Computed values

compound; symmetry; system; method; remark; result
SrReN3; No. 15; -; r2SCAN+rVV10 with the gap of HSE06, with independent particles; -; "extinction coefficient k of the film at 633 nm 0.00; 633 nm refractive index (RI) of the film 2.63"
Fr2LiAcBr6; No. 225; -; r2SCAN+rVV10; -; energy spacing of the two uppermost valence bands 0.00 eV
Ag3AuS6; No. 1; -; r2SCAN; -; "ρ_calc 5.672 g/cm3; avg. NN distance rNN 2.370 Å; unit-cell edge length a 5.062 Å; b lattice parameter 6.276 Å; c 7.576 Å; mean first-shell distance ⟨R⟩ for the S site 2.401 Å"
AuAgSn4; P4/mmm; -; r2SCAN-L; doubtful: it includes the strain energy of another functional's geometry; formation energy 0.07 eV per atom
SrAuSn; Pnma; 119Sn Mössbauer spectrum; r2SCAN; -; site-averaged isomer shift δIS (CaSnO3 or SnO2 reference) 1.93 mm/s
MnFeAl; I4mm; -; r2SCAN; -; "Vzz at the Al nucleus -0.62 ×10²¹ V/m²; aluminum electric field gradient (EFG) asymmetry parameter 0.00; magnitude of CQ(Al) 2.19 MHz; highest-frequency Al NQR line 0.656 MHz"
CaFe2Ge2; No. 12; double counting: fixed, bands: r2scan, kelvin: 600; r2SCAN+DMFT at 600 K with a fixed double counting, paramagnetic; -; "charge gap of the paramagnetic DMFT solution 0.0 eV; largest persistent on-site moment along one axis in the paramagnetic DMFT solution 1.35 Bohr magnetons; largest DMFT instantaneous on-site magnetic moment (z component) 2.14 Bohr magnetons"
La3AgFe4O12; No. 6; -; r2SCAN+U; -; "Bader volume averaged over Ag sites 16.9 Å³; Bader volume averaged over La sites 17.1 Å³; Bader volume averaged over Fe sites 7.0 Å³; Bader volume averaged over O sites 11.5 Å³"
C3S2 (113); No. 64; -; r2SCAN+rVV10; -; specific surface energy 0.13 J/m^2
Y4Si3; No. 220; -; r2SCAN; -; "ρ_calc 4.29 g/cm3; decomposition energy (negative if stable) 6 meV/atom; cohesive energy per atom 5.18 eV per atom; total DOS at the Fermi energy 0.07 per eV per atom"
SrPrIO6; P-31c; -; r2SCAN; -; "effective mass of holes in the a–b plane 7.1 m₀; hole effective mass along c 5.1 m₀"
BaAg2Ga; No. 166; -; r2SCAN; -; "Vzz at the Ba nucleus -11.1 ×10²¹ V/m²; barium electric field gradient (EFG) asymmetry parameter 0.00; magnitude of CQ(Ba) 63.2 MHz; highest-frequency Ba NQR line 31.6 MHz; Vzz at the Ag nucleus 12.3 ×10²¹ V/m²; silver electric field gradient (EFG) asymmetry parameter 0.00"